Simulation summary

Calculations on Ba₂Mg(BO₃)₂ [R3̄m, #166] with r²SCAN+U, scaled to measurement yield a r2SCAN+U-derived photon energy of Mn(II) emission of 1.98 eV.